First-principles data

crystal & space group & theory & remark & result \\
\hline
RbAg2SnCl8 & P-1 & r2SCAN+rVV10 & - & nearest neighbours (Ag–Cl) 2.42 Å; nearest neighbours (Sn–Cl) 2.42 Å; nearest neighbours (Rb–Cl) 3.21 Å \\
Co2Si-structured Ni$_2$Si(210) with an Ir(111) overlayer & - & r2SCAN+rVV10 & this method failed its lab check & work of separation 4.25 J/m²; work of adhesion (at most twice the metal's surface energy) 4.25 J/m²; contact angle 62 degrees \\
tetragonal ordered BaPd$_2$As$_{1.5}$P$_{0.5}$ & P$\bar{4}$m2 & DFT (r2SCAN) & - & width of hyperbolic range 0.00 eV; mean interband ε2 from 800 to 2500 nm 27 \\
hexagonal LuPtP & P$\bar{6}$m2 & DFT (r2SCAN) & - & bulk modulus 143 GPa \\